First-principles data

r²SCAN+rVV10 gives AuBa$_6$Br$_3$Pt$_2$ (space group C2/m, no. 12) a hull distance of 2 meV/atom, a cohesive energy E$_c$ of 4.24 eV per atom, a density of states at the Fermi energy of 0.70 per eV per atom, a bare Sommerfeld coefficient of 19.8 mJ/(mol K²), a crystal density of 6.33 g/cm³ and a formation energy per atom including spin-orbit coupling of -1.390 eV per atom.
r2SCAN meta-GGA gives Sr2MgPd3Sb4 (space group P-4m2) a hull distance of 33 meV/atom, a cohesive energy E$_c$ of 3.60 eV per atom, a density of states at the Fermi energy of 0.36 per eV per atom, a bare Sommerfeld coefficient of 8.4 mJ/(mol K²), a crystal density of 6.88 g/cm³ and a formation energy per atom including spin-orbit coupling of -0.819 eV per atom.
r2SCAN meta-GGA predicts that Cu$_3$Ga$_2$Sr (space group P6/mmm, no. 191) has a hull distance of 84 meV/atom, a cohesive energy E$_c$ of 3.41 eV per atom, a density of states at the Fermi energy of 0.51 per eV per atom, a bare Sommerfeld coefficient of 7.20 mJ/(mol K²) and a crystal density of 6.80 g/cm³.
r2SCAN meta-GGA predicts that BaF$_{12}$Rb$_2$Zn$_3$ (space group R$\bar{3}$m, no. 166) has a hull distance of 12 meV/atom, a cohesive energy E$_c$ of 3.73 eV per atom, a density of states at the Fermi energy of 0.21 per eV per atom, a bare Sommerfeld coefficient of 8.8 mJ/(mol K²) and a crystal density of 4.35 g/cm³.
r2SCAN meta-GGA predicts that Ru$_4$Sc$_3$Th (space group R$\bar{3}$m, no. 166) has a hull distance of 0.0 meV/atom, a cohesive energy E$_c$ of 6.02 eV per atom, a density of states at the Fermi energy of 0.41 per eV per atom, a bare Sommerfeld coefficient of 7.76 mJ/(mol K²), a crystal density of 9.10 g/cm³ and a formation energy per atom including spin-orbit coupling of -0.625 eV per atom.
r2SCAN meta-GGA predicts that AlFe$_2$Ni (space group P4/mmm, no. 123) has a hull distance of 82 meV/atom, a cohesive energy E$_c$ of 4.65 eV per atom, a density of states at the Fermi energy of 0.71 per eV per atom, a bare Sommerfeld coefficient of 6.68 mJ/(mol K²) and a crystal density of 6.93 g/cm³.
r²SCAN+rVV10 predicts that Bi$_2$La$_2$Y (space group P4/mbm, no. 127) has a hull distance of 15 meV/atom, a cohesive energy E$_c$ of 4.61 eV per atom, a density of states at the Fermi energy of 0.62 per eV per atom, a bare Sommerfeld coefficient of 7.30 mJ/(mol K²), a crystal density of 7.87 g/cm³ and a formation energy per atom including spin-orbit coupling of -1.010 eV per atom.
r²SCAN+rVV10 predicts that Bi$_5$SbSc$_6$ (space group C2/m, no. 12) has a hull distance of 7 meV/atom, a cohesive energy E$_c$ of 4.30 eV per atom, a density of states at the Fermi energy of 0.15 per eV per atom, a bare Sommerfeld coefficient of 4.3 mJ/(mol K²), a crystal density of 7.50 g/cm³ and a formation energy per atom including spin-orbit coupling of -0.888 eV per atom.
r2SCAN meta-GGA predicts that Nb$_2$S$_4$Ti (space group C2/m, no. 12) has a hull distance of 33 meV/atom, a cohesive energy E$_c$ of 5.61 eV per atom, a density of states at the Fermi energy of 0.32 per eV per atom, a bare Sommerfeld coefficient of 5.32 mJ/(mol K²) and a crystal density of 4.87 g/cm³.
r2SCAN meta-GGA gives Eu2Au6Al3 (space group R-3c) a hull distance of 0.0 meV/atom, a cohesive energy E$_c$ of 3.96 eV per atom, a density of states at the Fermi energy of 0.56 per eV per atom, a bare Sommerfeld coefficient of 14.4 mJ/(mol K²), a crystal density of 11.75 g/cm³ and a formation energy per atom including spin-orbit coupling of -0.742 eV per atom.
r2SCAN meta-GGA predicts that Ag$_2$CoSc$_8$ (space group Cm, no. 8) has a hull distance of 91 meV/atom, a cohesive energy E$_c$ of 3.96 eV per atom, a density of states at the Fermi energy of 0.71 per eV per atom, a bare Sommerfeld coefficient of 18.4 mJ/(mol K²) and a crystal density of 4.39 g/cm³.
r2SCAN meta-GGA predicts that CaIrGe2Si (space group I4mm) has a hull distance of 121 meV/atom, a cohesive energy E$_c$ of 4.88 eV per atom, a density of states at the Fermi energy of 0.34 per eV per atom, a bare Sommerfeld coefficient of 3.95 mJ/(mol K²), a crystal density of 7.19 g/cm³ and a formation energy per atom including spin-orbit coupling of -0.554 eV per atom.
r2SCAN meta-GGA gives GaRu$_4$Ti$_3$ (space group Pmmm, no. 47) a hull distance of 14 meV/atom, a cohesive energy E$_c$ of 6.03 eV per atom, a density of states at the Fermi energy of 0.32 per eV per atom, a bare Sommerfeld coefficient of 6.08 mJ/(mol K²) and a crystal density of 9.06 g/cm³.
r2SCAN meta-GGA predicts that Ga$_7$Ir$_2$Sc (space group I4/mmm, no. 139) has a hull distance of 49 meV/atom, a cohesive energy E$_c$ of 4.32 eV per atom, a density of states at the Fermi energy of 0.44 per eV per atom, a bare Sommerfeld coefficient of 10.4 mJ/(mol K²), a crystal density of 8.94 g/cm³ and a formation energy per atom including spin-orbit coupling of -0.498 eV per atom.
r2SCAN meta-GGA predicts that Mg$_3$Rh$_2$Si$_3$ (space group Pnma, no. 62) has a hull distance of 86 meV/atom, a cohesive energy E$_c$ of 4.26 eV per atom, a density of states at the Fermi energy of 0.39 per eV per atom, a bare Sommerfeld coefficient of 7.28 mJ/(mol K²) and a crystal density of 4.53 g/cm³.
r2SCAN meta-GGA gives Ag$_2$NiPt (space group P4mm, no. 99) a hull distance of 103 meV/atom, a cohesive energy E$_c$ of 3.98 eV per atom, a density of states at the Fermi energy of 0.65 per eV per atom, a bare Sommerfeld coefficient of 6.16 mJ/(mol K²), a crystal density of 12.91 g/cm³ and a formation energy per atom including spin-orbit coupling of 0.043 eV per atom.